Calculated properties

Q: What does r2SCAN give for Pd<sub>3</sub>SbS<sub>5</sub> [P2<sub>1</sub>2<sub>1</sub>2<sub>1</sub>, no. 19]?
A: The volume of the unit cell is 701.3 Å³ and the number of atoms in the cell is 36.

Task: estimate the r2SCAN result for lanthanum oxide [R-3m, no. 166].
Answer: unit cell volume (hexagonal axes, 15 atoms) 292.0 Å³

Task: estimate the r2SCAN result for GaTi<sub>4</sub>C<sub>2</sub>As [P-6m2, no. 187].
Answer: unit cell volume 107.8 Å³ and number of formula units Z 1

Task: estimate the PBEsol result for intermetallic CoNi<sub>2</sub>Pd [P4/mmm, no. 123].
Answer: unit cell volume 46.09 Å³ and number of formula units Z 1

Task: estimate the r²SCAN+rVV10 result for Na<sub>4</sub>CdO<sub>3</sub> (sodium cadmium oxide) [I-4m2, no. 119].
Answer: cell volume V (Z = 2) 230.2 Å³

Task: estimate the EAM (force field) result for intermetallic MgPt<sub>5</sub>Al<sub>2</sub> [I4/mmm, no. 139] (remark: doubtful: it relaxed to a cell whose proportions differ from the given one's by over 8%).
Answer: cell volume (16 atoms) 245.3 Å³

Task: estimate the r²SCAN+rVV10 result for Sn3Te [P4/mmm].
Answer: cell volume V 117.9 Å³ and number of formula units Z 1

Task: estimate the PBEsol result for copper dialuminide [I4/mmm, no. 139].
Answer: cell volume V 85.51 Å³ and number of formula units Z 2

Task: estimate the PBE result for scandium aluminate [C2/m, no. 12].
Answer: cell volume 211.8 Å³ and number of formula units Z 4

Q: What does r2SCAN give for Ba<sub>2</sub>Zn<sub>3</sub>GaGe<sub>4</sub> (barium zinc gallium germanide) [P-4m2, no. 115]?
A: The unit-cell volume (Z = 1) is 218.6 Å³.

Q: What does PBEsol give for ScBa<sub>2</sub>NbO<sub>6</sub> (scandium barium niobium oxide) [P4/mmm, no. 123]?
A: The unit cell volume (10 atoms) is 139.0 Å³.

Task: estimate the r2SCAN result for potassium orthovanadate [I-42m, no. 121].
Answer: conventional cell volume 296.2 Å³, number of formula units Z 2 and volume per atom 18.51 Å³

Task: estimate the r2SCAN result for MgHfAs<sub>2</sub> (magnesium hafnium arsenide) [P-3m1, no. 164].
Answer: cell volume V 82.44 Å³, number of formula units Z 1 and volume per atom 20.61 Å³

Q: What does MACE-MPA-0 (machine-learned potential) give for La2LuO3 [P-3m1]?
A: The unit cell volume is 93.70 Å³ and the number of formula units Z is 1.

Q: What does r²SCAN+D4 give for ZnHgSSe [Pmm2, no. 25]?
A: The cell volume is 95.94 Å³ and the number of formula units Z is 1.

Q: What does rigid-ion Morse (force field) give for Ba<sub>2</sub>Sc<sub>2</sub>O<sub>5</sub> (barium scandium oxide) [P4/mmm, no. 123]?
A: The unit cell volume is 143.3 Å³ and the number of formula units Z is 1.

Q: What does vdW-DF give for ZnMg<sub>3</sub>SiGeO<sub>8</sub> [P3m1, no. 156]?
A: The unit cell volume is 161.9 Å³ and the number of formula units Z is 1.

Q: What does r2SCAN give for PbSiO3 [P212121]?
A: The volume of the unit cell (Z = 4) is 316.0 Å³.

Task: estimate the r²SCAN+rVV10 result for KNb<sub>3</sub>Te<sub>6</sub> (potassium niobium telluride) [P-62m, no. 189].
Answer: volume of the unit cell (Z = 1) 328.0 Å³

Task: estimate the SevenNet-l3i5 (machine-learned potential) result for tetragonal PbTiO3 [P4mm].
Answer: unit cell volume 70.72 Å³ and number of atoms in the cell 5

Q: What does r²SCAN+rVV10 give for PbBi<sub>2</sub>Se<sub>4</sub> (lead bismuth selenide) [R-3m, no. 166]?
A: The cell volume (hexagonal axes, Z = 3) is 608.8 Å³.

Task: estimate the r2SCAN result for NbSi [Pnma].
Answer: unit-cell volume 122.9 Å³ and number of atoms in the cell 8

Task: estimate the PBEsol result for zinc-blende AlP [F-43m].
Answer: conventional cell volume 163.6 Å³, number of atoms in the cell 8 and volume per atom 20.45 Å³

Task: estimate the PET-MAD-S 1.6 (machine-learned potential) result for YAlSe3 [R-3c].
Answer: unit cell volume (hexagonal axes) 686.5 Å³, number of formula units Z 6 and volume per atom 22.88 Å³